First-principles data

## BeCl2 (I4_1/acd)
r²SCAN results
hull distance: 0.0 meV atom⁻¹
cohesive energy per atom: 3.78 eV per atom
theoretical density: 2.00 g/cm³
experimental value: BeCl2 (phase not stated): cohesive energy = 3.66 eV per atom (heats of formation); BeCl2 (α): density = 1.9 g/cm³

## PbNi(SeO3)2 (Pnma)
r2SCAN+U results
hull distance: 0.0 meV atom⁻¹
theoretical density: 6.27 g/cm³
SOC-corrected formation energy: -1.119 eV per atom
experimental value: PbNi(SeO3)2 (β, orthorhombic): density = 5.996 g/cm³ (single crystal, calculated from X-ray cell)

## Ra3Mn2O8 (R-3m)
r2SCAN+U results
hull distance: 1 meV atom⁻¹
theoretical density: 7.02 g/cm³
SOC-corrected formation energy: -2.387 eV per atom

## CuZnP2O7 (P2_1/c)
r2SCAN+U results
hull distance: 0.0 meV atom⁻¹
theoretical density: 4.22 g/cm³

## AgNiO(AsO4) (P-1)
r2SCAN+U results
hull distance: 120 meV atom⁻¹
theoretical density: 5.56 g/cm³

## CsKBr2F2 (I4mm)
r2SCAN+rVV10 results
hull distance: 35 meV atom⁻¹
cohesive energy per atom: 3.04 eV per atom
theoretical density: 3.82 g/cm³

## Ba2YbTaO6 (I4/m)
r²SCAN results
hull distance: 0.0 meV atom⁻¹
cohesive energy per atom: 6.49 eV per atom
theoretical density: 8.13 g/cm³
SOC-corrected formation energy: -3.394 eV per atom

## MgFeV(P2O7)2 (P1)
r2SCAN+U results
hull distance: 37 meV atom⁻¹
theoretical density: 3.17 g/cm³

## C14H17Cl3CuN2O2 (P-1)
r2SCAN+rVV10 results
hull distance: 278 meV atom⁻¹
cohesive energy per atom: 4.57 eV per atom
theoretical density: 1.67 g/cm³

## C20H19N (P-1)
r2SCAN+rVV10 results
hull distance: 132 meV atom⁻¹
cohesive energy per atom: 5.12 eV per atom
theoretical density: 1.29 g/cm³

## PdTeI2 (P-1)
r2SCAN+rVV10 results
hull distance: 6 meV atom⁻¹
cohesive energy per atom: 2.74 eV per atom
theoretical density: 6.47 g/cm³
SOC-corrected formation energy: -0.265 eV per atom

## SrLaFeVO6 (P1)
r2SCAN+U results
hull distance: 34 meV atom⁻¹
theoretical density: 6.01 g/cm³